Q: What does r2SCAN give for a sheet of BiSbTe3?
A: The calculated band gap is 0.99 eV.

Task: estimate the r2SCAN result for Au7 Ni2 P1 in No. 187 (no spin).
Answer: formation energy -0.10 eV/atom